{"compound": "BaAu", "space_group": "Pnma", "method": "SevenNet-l3i5 (machine-learned potential)", "unit-cell volume (8 atoms) [Å³]": 280.1}
{"compound": "tetragonal SnCs₂Cl₄I₂", "space_group": "No. 139", "method": "PBEsol+D3(BJ)", "unit-cell volume (18 atoms) [Å³]": 578.4}
{"compound": "Cd2ZnSe3", "space_group": "Cmc21", "method": "r²SCAN+rVV10", "unit-cell volume [Å³]": 630.2, "number of formula units Z": 4}
{"compound": "Zr2WVS8", "space_group": "Pmm2", "method": "rev-vdW-DF2", "unit-cell volume [Å³]": 236.6, "number of atoms in the cell": 12, "volume per atom [Å³]": 19.72}
{"compound": "trigonal Cd₇Tb₂", "space_group": "No. 164", "method": "r²SCAN", "unit-cell volume [Å³]": 204.4, "number of atoms in the cell": 9}
{"compound": "tetragonal Cu₃RuTi₆", "space_group": "No. 99", "method": "r²SCAN+rVV10", "unit-cell volume (10 atoms) [Å³]": 146.4}
{"compound": "cubic MnMgEr₄", "space_group": "No. 216", "method": "r²SCAN", "unit-cell volume (96 atoms) [Å³]": 2578}
{"compound": "AlMo3", "space_group": "Fm-3m", "method": "HSE06", "unit-cell volume (16 atoms) [Å³]": 242.5, "volume per atom [Å³]": 15.16}
{"compound": "trigonal GaFe₈", "space_group": "No. 164", "method": "r²SCAN", "unit-cell volume (Z = 1) [Å³]": 106.6}
{"compound": "AlGa2NAs2", "space_group": "Imm2", "method": "LDA", "unit-cell volume (12 atoms) [Å³]": 211.7}
{"compound": "tetragonal RbCsH₂Cl₄", "space_group": "No. 97", "method": "r²SCAN0+SOC", "unit-cell volume (16 atoms) [Å³]": 452.3}
{"compound": "tetragonal Al₃Co₃NbW", "space_group": "No. 99", "method": "PBEsol", "unit-cell volume [Å³]": 107.1, "number of formula units Z": 1, "volume per atom [Å³]": 13.39}